First-principles data

When tetragonal magnesium hafnium tin phosphide Mg16HfSn15P32 (I-4, no. 82) is calculated with r2SCANh, the net moment is 0.00 μB per formula unit.
We ran r2SCAN+D4 on orthorhombic copper iodide CuI (Cmme, no. 67) and found that its magnetic moment is 0.00 μB/formula unit.
When tetragonal zirconium tantalum carbide Zr4TaC4 (I4/m, no. 87) is calculated with GGA-PBEsol, the net magnetic moment per formula unit is 0.00 μB.
When monoclinic hafnium vanadium platinum sulfide HfVPtS6 (Cm, no. 8) is calculated with r2SCAN+rVV10 (remark: another spin order may be lower), the magnetic moment is 1.00 μB/formula unit.